Calculated properties

Calculations on RbNiCl3 [P63/mmc] with r²SCAN+U yield a volume of the conventional unit cell of 251.2 Å³ and a number of atoms in the cell of 10.